{"compound": "CuRh", "space_group": "P4/mmm", "method": "DFT-PBE", "bulk modulus B_0 [GPa]": 184}
{"compound": "monoclinic Ba₂EuS₇", "space_group": "C2", "method": "DFT-r2SCAN", "remark": "the magnetic order is undecided", "largest atom-resolved magnetic moment [Bohr magnetons]": 6.77, "saturation magnetisation μ_0M_s [T]": 0.31, "absolute DOS spin polarization at E_F [%]": 91, "lowest energy among non-FM spin configurations, referenced to FM [meV per magnetic atom]": 2}
{"compound": "monoclinic NiMnVO₅", "space_group": "C2/c", "method": "r2SCAN+U", "D_calc [g/cm3]": 4.30}
{"compound": "CsCl-type CsBr", "system": "at a pressure of 2 GPa", "method": "DFT-PBEsol", "unit cell dimension a [Å]": 4.111, "D_calc [g/cm3]": 5.086, "nearest-neighbor distance averaged over all atoms [Å]": 3.560, "minimum first-shell distance around Br [Å]": 3.560, "d_max from Br to its first coordination shell [Å]": 3.560, "(V − V_0)/V_0 [%]": -9.284, "measured": "CsBr (CsCl structure, Pm-3m) at ambient pressure: density 4.456 g/cm³; CsBr (CsCl type (B2), Pm-3m) at ambient pressure: a = 4.29 Å (298 K)"}
{"compound": "tetragonal HfZrSi₂O₈", "space_group": "I4̄m2", "method": "LAK", "calculated E_gap [eV]": 5.52}
{"compound": "TaO2F", "space_group": "P-4m2", "method": "DFT-HSE06", "E_f [eV atom⁻¹]": -3.00}
{"compound": "tetragonal GeS₂", "space_group": "I4̄2d", "method": "DFT-PBEsol", "electron effective mass m* [m_0]": 0.85}
{"compound": "tetragonal Cs₂CuInBr₆", "space_group": "P4/mmm", "method": "HSEsol", "calculated smallest direct band-gap energy E_g,dir [eV]": 0.68, "D_calc [g/cm3]": 4.99, "decomposition energy (negative if stable) [meV atom⁻¹]": 67}